DFT results

KNaO in No. 129, temperature: 300, carriers: electrons, doping: 19 by r2SCAN meta-GGA → ratio of the best axis's peak power factor with electrons at 300 K by AMSET to the worst axis's at that doping 1.0, peak figure of merit with electrons at 300 K for an assumed lattice 0.07, electrons' deformation potential 4.2 eV, electronic permittivity, as AMSET was given it 2.9, static permittivity, as AMSET was given it 11.4